First-principles data

- 3R-WSe2 (R3m), interstitial H, in the growth that favours it most: r2SCAN+rVV10 with HSE06 band edges formation energy for EF in the middle of the band gap 1.68 eV